C₂₆H₂₄CdF₂N₈O₁₀ (P1̄, no. 2) by r2SCAN+rVV10 => electron effective mass 37.00 m_e
Cs₂PdSe₈ (I4₁/acd, no. 142) by r2SCAN+rVV10 => electron effective mass 1.10 m_e
NaYLuF7 (Amm2) by AM05 => electron effective mass 0.62 m_e
C₄H₁₂Br₆O₄Ta₂ (P1̄, no. 2), under an applied pressure of 1 GPa by rVV10 (remark: doubtful) => electron effective mass 4.44 m_e